DFT results

- MgVSi2O6 [C2/c]: r²SCAN+U largest spin magnetic moment in an atom-centered sphere 2.22 Bohr magnetons
- strontium magnesium hydride (Sr<sub>2</sub>Mg<sub>3</sub>H<sub>10</sub>) [C2/m], electrons: r²SCAN + SOC Seebeck coefficient at room temperature and a carrier concentration of 1e+18 cm⁻³ -514 uV/K, Seebeck coefficient at room temperature and a carrier concentration of 1e+19 cm⁻³ -319 uV/K, Seebeck coefficient at room temperature and a carrier concentration of 1e+20 cm⁻³ -137 uV/K, Seebeck coefficient at room temperature and a carrier concentration of 1e+21 cm⁻³ -38 uV/K
- scandium manganese germanide (ScMn<sub>6</sub>Ge<sub>6</sub>) [P6/mmm]: DFT (r2SCAN) elastic stiffness C11 279 GPa, elastic stiffness C12 66.5 GPa, elastic stiffness C13 62.5 GPa, elastic stiffness C33 315 GPa, elastic stiffness C44 87.1 GPa
- Sr(OH)At [Pnma]: DFT (r2SCAN) calculated E<sub>g</sub> 3.3 eV
- Si<sub>2</sub>H<sub>2</sub>Cl<sub>4</sub> [P2<sub>1</sub>/c], pressure: 4 GPa: HISS calculated E<sub>g</sub>^dir 6.316 eV
- Y-Zr-Rh compound YZr<sub>3</sub>Rh<sub>4</sub> [R-3m]: DFT (r2SCAN) average interband ε₂ between 800 and 2500 nm 45
- Sr-Ag-Zn-In compound Sr<sub>2</sub>Ag<sub>6</sub>ZnIn [C2/m]: DFT (r2SCAN) strontium 4d density of states at the Fermi energy per eV per strontium atom 0.62, silver 4d density of states at the Fermi energy per eV per silver atom 0.045, zinc 3d density of states at the Fermi energy per eV per zinc atom 0.006, indium 5s density of states at the Fermi energy per eV per indium atom 0.067, indium 5p density of states at the Fermi energy per eV per indium atom 0.87
- cesium sodium telluride (CsNaTe) [P4/nmm], holes: HSE06 + SOC Seebeck coefficient at 600 K and a carrier concentration of 1e+18 cm⁻³ 588 uV/K, Seebeck coefficient at 600 K and a carrier concentration of 1e+19 cm⁻³ 391 uV/K, Seebeck coefficient at 600 K and a carrier concentration of 1e+20 cm⁻³ 205 uV/K, Seebeck coefficient at 600 K and a carrier concentration of 1e+21 cm⁻³ 99 uV/K
- Sr-In compound SrIn [Cmcm]: DFT (r2SCAN) imaginary part of the dielectric constant due to interband transitions at 3 eV 5.7, imaginary part of the dielectric constant due to interband transitions at 5 eV 4.6
- GaCr(BO<sub>3</sub>)<sub>2</sub> [R-3]: DFT (r2SCAN) site magnetic moment (max.) 2.46 Bohr magnetons, μ<sub>0M</sub> 0.41 T, magnetic energy difference ΔE = E<sub>other</sub> − E<sub>FM</sub> (lowest-energy other order) 1 meV per magnetic atom
- nickel copper antimonide (Ni<sub>5</sub>CuSb<sub>2</sub>) [R-3m], 100% unlike-species pairs, R-3m ordering: optPBE-vdW DOS near E<sub>F</sub> (about ±0.4 eV) 0.600 states/eV per atom
- niobium cobalt silicide (Nb<sub>4</sub>CoSi) [P4/mcc]: DFT (r2SCAN) K<sub>0</sub> 200 GPa
- MgAs<sub>2</sub>O<sub>6</sub> [P6<sub>3</sub>/mcm]: DFT (r2SCAN) (remark: without LO-TO splitting) highest-frequency Γ mode without LO–TO splitting 799 cm⁻¹
- Pt-Cd compound PtCd<sub>2</sub> [Fm-3m]: PET-MAD-S 1.6 (machine-learned potential) lowest ω<sub>opt</sub>(Γ) (< 0 if imaginary) 125.5 cm⁻¹
- CuAl(001) on top of SrHCl(001): r²SCAN+rVV10 (remark: this method failed a lab check: work of separation) separation work 0.45 J/m^2
- HfH2S [R3m]: DFT (r2SCAN) elastic stiffness C11 269 GPa, elastic stiffness C12 79.9 GPa, elastic stiffness C13 45.3 GPa, elastic stiffness C33 275 GPa, elastic stiffness C44 68.1 GPa, elastic stiffness C14 13.2 GPa
- Sr2V3O8 [C2/m]: r²SCAN+U average volume per atom 13 Å³/atom
- Rh-In-Ga compound RhInGa [Pnma]: DFT (r2SCAN) G 51.3 GPa, Young's modulus 136 GPa, Poisson's coefficient ν 0.33, density 9.44 g/cm^3, bulk modulus under hydrostatic loading 132 GPa, elastic anisotropy index Aᵁ 1.5
- K<sub>2</sub>OsBr<sub>4</sub>Cl<sub>2</sub> [C2/m]: r²SCAN+rVV10 average on-site plus induced spin moment μ<sub>s</sub> per Os 2 Bohr magnetons
- TiIrO4 [Cmmm]: DFT (r2SCAN) imaginary part of the dielectric constant due to interband transitions at 0.5 eV 2.2, imaginary part of the dielectric constant due to interband transitions at 0.75 eV 6.8, imaginary part of the dielectric constant due to interband transitions at 1 eV 9.1, imaginary part of the dielectric constant due to interband transitions at 1.25 eV 1.6, imaginary part of the dielectric constant due to interband transitions at 1.5 eV 0.78, imaginary part of the dielectric constant due to interband transitions at 2 eV 3.7
- F-43m LiZnN(110) on Pm-3m Ca3PN(110): r²SCAN+rVV10 with HSE06 band edges valence band offset of LiZnN with respect to Ca<sub>3</sub>PN 0.874 eV, conduction band offset of LiZnN with respect to Ca<sub>3</sub>PN 1.15 eV
- zirconium aluminum antimonide (Zr<sub>5</sub>AlSb<sub>2</sub>) [I4/mcm]: DFT (r2SCAN) intensity reflection coefficient at 450 nm 41 %, intensity reflection coefficient at 550 nm 45 %, intensity reflection coefficient at 633 nm 48 %, intensity reflection coefficient at 650 nm 50 %
- I-42d CuGaTe2(110) on I4/mmm SnF4(001): r²SCAN+rVV10 with HSE06 band edges valence band offset of CuGaTe<sub>2</sub> with respect to SnF<sub>4</sub> 5.21 eV, conduction band offset of CuGaTe<sub>2</sub> with respect to SnF<sub>4</sub> 0.871 eV
- zirconium aluminum phosphide (Zr<sub>6</sub>Al<sub>2</sub>P) [P-62m]: DFT (r2SCAN) density of states at the Fermi energy 0.77 per eV per atom
- lithium manganese tin selenide (Li<sub>2</sub>MnSnSe<sub>4</sub>) [I-4], (110) plane strained biaxially by -1.5%: DFT (r2SCAN) maximum site-projected spin moment 4.359 Bohr magnetons, E<sub>strain</sub> 2.174 meV/atom, mean in-plane stress σ<sub>∥</sub> (positive = tensile) -0.853 GPa
- NbIr<sub>3</sub>(111) on top of TmMg(111): r²SCAN+rVV10 separation work 3.93 J/m^2, d<sub>min</sub> (film–substrate) 2.72 angstrom, ΔΦ (NbIr<sub>3</sub> relative to TmMg) 2.56 eV
- Hf-Li compound HfLi<sub>2</sub> [P6/mmm]: DFT (r2SCAN) calculated E<sub>g</sub> 0.0 eV
- barium magnesium tungsten fluoride (BaMgWF<sub>7</sub>) [P2<sub>1</sub>/c]: hybrid DFT (HSE06) calculated smallest direct gap 3.96 eV
- Y2MnGa8 [P4/mmm]: DFT (r2SCAN) largest spin magnetic moment in an atom-centered sphere 2.96 Bohr magnetons
- strontium molybdenum oxide (Sr<sub>3</sub>MoO<sub>6</sub>) [P2<sub>1</sub>/c], (100) plane strained biaxially by -1%: DFT (r2SCAN) CBM effective mass 1.07 mₑ
- La-Pt-Zn compound LaPtZn [P-62m]: DFT (r2SCAN) real part of the dielectric constant at a wavelength of 633 nm -4.6, ε<sub>2</sub> at 633 nm 19
- glassy indium-gallium-zinc-oxygen (14.3 at.% In, 14.3 at.% Ga, 14.3 at.% Zn and 57.1 at.% O), Ni interstitial (Ni<sub>i</sub>): hybrid DFT (HSE06) (remark: this method missed its lab check; a learned potential made the glass; only 3 of 6 sites gave a value) σ[ε<sub>vert</sub>(0→+1) − E<sub>VBM</sub>] over sites 0.48 eV